DFT results

crystal; space group; theory; result
tetragonal CoCsO2; I-42d; r2SCAN+U; volume of the conventional unit cell (Z = 4) 285.9 Å³
HfZn3Ga3; R-3m; r2SCAN+SOC; "volume of the conventional unit cell (hexagonal axes, Z = 3) 371.4 Å³; volume per atom 17.69 Å³"